{"compound": "La2PtCu", "space_group": "P21/m", "method": "r2SCAN meta-GGA", "calculated SOC-corrected band gap [eV]": 0.00}
{"compound": "triclinic Pm15YSe8O48", "space_group": "P1", "method": "HSE06 hybrid DFT", "remark": "4f levels left out", "calculated SOC-corrected band gap [eV]": 4.82}
{"compound": "orthorhombic LuNpPO", "space_group": "Pmc21", "method": "r2SCAN meta-GGA", "calculated SOC-corrected band gap [eV]": 0.00}
{"compound": "monoclinic BiMoS", "space_group": "C2/m", "method": "HSE06 hybrid DFT", "calculated SOC-corrected band gap [eV]": 0.00}
{"compound": "tetragonal Pd5Ag2Te", "space_group": "I4mm", "method": "r2SCAN meta-GGA", "calculated SOC-corrected band gap [eV]": 0.00}
{"compound": "trigonal Y2CuSiI2", "space_group": "P3m1", "method": "r2SCAN+rVV10", "calculated SOC-corrected band gap [eV]": 0.00}
{"compound": "tetragonal Ba2Sb2Te", "space_group": "I4/mmm", "method": "HSE06 hybrid DFT", "calculated SOC-corrected band gap [eV]": 0.00}
{"compound": "orthorhombic LaYIr2Ge4", "space_group": "Immm", "method": "r2SCAN meta-GGA", "calculated SOC-corrected band gap [eV]": 0.00}
{"compound": "tetragonal VMoPt14", "space_group": "P4/mmm", "method": "r2SCAN meta-GGA", "calculated SOC-corrected band gap [eV]": 0.00}
{"compound": "monoclinic Zr8Mo15O60(SO4)", "space_group": "Cm", "method": "HSE06 hybrid DFT", "calculated SOC-corrected band gap [eV]": 4.41}
{"compound": "Cs8Au3Cl4", "space_group": "C2/m", "method": "r2SCAN+rVV10", "calculated SOC-corrected band gap [eV]": 0.00}
{"compound": "orthorhombic Hg2InCl", "space_group": "Cmcm", "method": "HSE06 hybrid DFT", "calculated SOC-corrected band gap [eV]": 0.00}
{"compound": "tetragonal SrLa2SnC", "space_group": "P4/mmm", "method": "HSE06 hybrid DFT", "calculated SOC-corrected band gap [eV]": 0.00}
{"compound": "Mg0.364Cd0.636Se", "space_group": "P63mc", "system": "random-alloy phase", "method": "HSE06 hybrid DFT", "calculated SOC-corrected band gap [eV]": 2.14, "calculated band-gap bowing [eV]": 0.41}
{"compound": "Pd3V4Te16", "space_group": "C2/m", "method": "r2SCAN+rVV10", "calculated SOC-corrected band gap [eV]": 0.00}
{"compound": "Ba6AsSe2I3", "space_group": "C2/m", "method": "HSE06 hybrid DFT", "calculated SOC-corrected band gap [eV]": 0.00}